Within DFT-PBEsol, AgNa$_{2}$Cl$_{3}$ in Immm is found to have a θ$_{D}$ from the mean sound velocity of 234.2 K.
K$_{4}$Ag$_{2}$SbBi in Amm2 was studied in PET-OMAD-S (machine-learned potential), where its θ$_{D}$ from the mean sound velocity equals 155.8 K.
Within DFT (r2SCAN), Rh$_{2}$SrSi$_{2}$ in I4/mmm is found to have a θ$_{D}$ from the mean sound velocity of 417.2 K.
In$_{2}$LuS$_{4}$ in Imma was studied in PET-MAD-S 1.6 (machine-learned potential), where its θ$_{D}$ from the mean sound velocity equals 194.7 K.